Simulation summary

Calculations on Ti3Sb in Cmcm, no. 63 with r²SCAN yield a unit cell volume (Z = 4) of 282.1 Å³. With r²SCAN, we obtain for InGa7Sb8 in R3m, no. 160 a unit cell volume (hexagonal axes) of 1421 Å³ and a number of atoms in the cell of 48. With MS1, we obtain for Sc6In2CN in P4/mmm, no. 123 a unit cell volume of 185.0 Å³ and a number of formula units Z of 1. With MACE-MPA-0 (machine-learned potential), we obtain for Mg2AlIn3O8 in R-3m, no. 166 a unit cell volume (hexagonal axes) of 517.5 Å³ and a number of formula units Z of 3. With PBE+D3(BJ), we obtain for PdTa2Se5 in Cmcm, no. 63 a unit cell volume (32 atoms) of 707.0 Å³. Calculations on PtCu3 in Pm-3m, no. 221 with EAM (force field) yield a unit cell volume of 47.20 Å³ and a number of atoms in the cell of 4. With r2SCAN+U, we obtain for orthorhombic perovskite NaNiF3 a unit cell volume of 225.6 Å³ and a number of atoms in the cell of 20. With r2SCAN+SOC, we obtain for PtZn5 in P2/m, no. 10 a unit cell volume (6 atoms) of 83.66 Å³ and a volume per atom of 13.94 Å³. Calculations on HfZrNbGeO8 in P222, no. 16 with MACE-MPA-0 (machine-learned potential) yield a unit cell volume (12 atoms) of 130.0 Å³ and a volume per atom of 10.83 Å³. With r²SCAN, we obtain for CuMgGe3N5 in P21, no. 4 a unit cell volume (20 atoms) of 227.8 Å³ and a volume per atom of 11.39 Å³. With r²SCAN, we obtain for Pb3SnSeTe3 in R3m, no. 160 a unit cell volume (hexagonal axes) of 790.0 Å³ and a number of atoms in the cell of 24. With r²SCAN, we obtain for Cs2ThI6 in Fm-3m, no. 225 a unit cell volume (36 atoms) of 1803 Å³. With r²SCAN, we obtain for LuTaO4 in Imm2, no. 44 a unit cell volume (48 atoms) of 621.3 Å³ and a volume per atom of 12.94 Å³. Calculations on NbAu2 in P6/mmm with r2SCAN+rVV10 yield a unit cell volume of 51.56 Å³ and a number of atoms in the cell of 3. Calculations on EuBO3 in R3m, no. 160 with r2SCAN+rVV10 yield a unit cell volume (hexagonal axes) of 168.0 Å³ and a number of formula units Z of 3. With r2SCAN+U, we obtain for BaCrF4 in C2/m, no. 12 a unit cell volume of 211.0 Å³, a number of atoms in the cell of 12 and a volume per atom of 17.58 Å³. With r2SCAN+rVV10, we obtain for AuIn2Bi in P-3m1, no. 164 a unit cell volume (Z = 5) of 520.4 Å³. Calculations on CaPdP in Pmc21, no. 26 with PBEsol yield a unit cell volume (Z = 4) of 231.9 Å³ and a volume per atom of 19.33 Å³. With r²SCAN, we obtain for K2Na2Zn3F10 in I4/mmm a unit cell volume of 448.8 Å³, a number of atoms in the cell of 34 and a volume per atom of 13.20 Å³. With PET-OMAD-S (machine-learned potential), we obtain for Cs2PdTeO6 in P-3m1, no. 164 a unit cell volume (10 atoms) of 192.0 Å³. With r²SCAN, we obtain for YScSi2O7 in C2, no. 5 a unit cell volume of 267.4 Å³ and a number of atoms in the cell of 22. Calculations on NaLiNb2O6 in R3, no. 146 with PET-MAD-S 1.6+D3(BJ) (machine-learned potential) yield a unit cell volume (hexagonal axes, 30 atoms) of 336.9 Å³. With r2SCAN+rVV10, we obtain for Sr3Al2O6 in R-3c, no. 167 a unit cell volume (hexagonal axes, 198 atoms) of 3010 Å³. Calculations on Mn4FeNi3Ge4 in Imm2 with PBEsol yield a unit cell volume of 285.8 Å³ and a number of atoms in the cell of 24. Calculations on Tl3CdBi in P21/m with SevenNet-l3i5 (machine-learned potential) yield a unit cell volume (10 atoms) of 310.7 Å³ and a volume per atom of 31.07 Å³. Calculations on BaSrCo2Ga2Sn4 in Amm2 with r²SCAN yield a unit cell volume (20 atoms) of 464.8 Å³. With PET-OMAD-S (machine-learned potential), we obtain for MgCdZn2O4 in Amm2, no. 38 a unit cell volume (16 atoms) of 214.7 Å³. With rev-vdW-DF2, we obtain for RbCdBr3 in Pm-3m, no. 221 a unit cell volume (Z = 1) of 168.4 Å³ and a volume per atom of 33.68 Å³. Calculations on Ag2GaAlO4 in P-3m1, no. 164 with r²SCAN yield a unit cell volume of 92.00 Å³ and a number of formula units Z of 1. With PBE, we obtain for Sc6AlInN8 in P2/m, no. 10 a unit cell volume of 181.8 Å³, a number of formula units Z of 1 and a volume per atom of 11.36 Å³. With PBEsol, we obtain for NaAlW2O8 in P-3m1, no. 164 a unit cell volume of 169.5 Å³ and a number of atoms in the cell of 12. With r²SCAN, we obtain for Ta6MoIr in I4/mmm, no. 139 a unit cell volume (Z = 2) of 273.4 Å³ and a volume per atom of 17.09 Å³.